Computed values

La2IrSn8 (P4/mmm), Mössbauer hyperfine parameters of 119Sn by r2SCAN meta-GGA → mean isomer shift δ with respect to CaSnO3 or SnO2 2.36 mm/s
LaMn4Sn6 (I-42m), Mössbauer hyperfine parameters of 119Sn by r2SCAN meta-GGA → mean isomer shift δ with respect to CaSnO3 or SnO2 2.14 mm/s
Ti8NiSn2 (Cm), Mössbauer hyperfine parameters of 119Sn by r2SCAN meta-GGA → mean isomer shift δ with respect to CaSnO3 or SnO2 1.57 mm/s
Sn2(SO4)3 (R-3), Mössbauer hyperfine parameters of 119Sn by r2SCAN meta-GGA → mean isomer shift δ with respect to CaSnO3 or SnO2 2.07 mm/s
Cs3CuSn4 (Pmmn), Mössbauer hyperfine parameters of 119Sn by r2SCAN meta-GGA → mean isomer shift δ with respect to CaSnO3 or SnO2 2.27 mm/s
MgNi2Sn2 (Pmmn), Mössbauer hyperfine parameters of 119Sn by r2SCAN meta-GGA → mean isomer shift δ with respect to CaSnO3 or SnO2 1.67 mm/s
Sc2CuAuSn2 (Pm), Mössbauer hyperfine parameters of 119Sn by r2SCAN meta-GGA → mean isomer shift δ with respect to CaSnO3 or SnO2 1.62 mm/s
LaIrAuSn2 (P4/nmm), Mössbauer hyperfine parameters of 119Sn by r2SCAN meta-GGA → mean isomer shift δ with respect to CaSnO3 or SnO2 1.63 mm/s
Ba3Zn2Sn7 (Cmmm), 119Sn Mössbauer spectrum by r2SCAN meta-GGA → mean isomer shift δ with respect to CaSnO3 or SnO2 2.38 mm/s
La3Pt2Sn4 (C2/m), Mössbauer hyperfine parameters of 119Sn by r2SCAN meta-GGA → mean isomer shift δ with respect to CaSnO3 or SnO2 1.87 mm/s
LaZnSn (P-6m2), Mössbauer hyperfine parameters of 119Sn by r2SCAN meta-GGA → mean isomer shift δ with respect to CaSnO3 or SnO2 1.73 mm/s
Y3RhSn3 (C2/m), Mössbauer hyperfine parameters of 119Sn by r2SCAN meta-GGA → mean isomer shift δ with respect to CaSnO3 or SnO2 1.81 mm/s